Simulation summary

Na(CH$_4$ON$_2$)Cl·H$_2$O in C2 was studied in r2SCAN, where its refractive index for light polarized at θ = 24° from z and φ = 180° from x equals 1.488, its refractive index for polarisation parallel to the b-axis equals 1.504 and its refractive index for light polarized at θ = 66° from z and φ = 0° from x equals 1.568. CaSnO$_2$S in P4mm was studied in r2SCAN, where its n (E ⊥ c) equals 2.050 and its n$_c$ equals 2.221. Ge$_3$(PO$_4$)F$_3$ in R3 was studied in r2SCAN, where its n (E ⊥ c) equals 1.733 and its n$_c$ equals 1.748. Within r2SCAN, Cu2MgSiS4 in Pmn21 is found to have a refractive index for light polarized along the a axis of 2.405, a refractive index for polarisation parallel to the b-axis of 2.473 and a n$_c$ of 2.486. Within r2SCAN, ε-indium monoselenide is found to have a n (E ⊥ c) of 2.710 and a n$_c$ of 2.645. Within r2SCAN, Ag3TiF7 in R3m is found to have a n (E ⊥ c) of 1.871 and a n$_c$ of 1.828.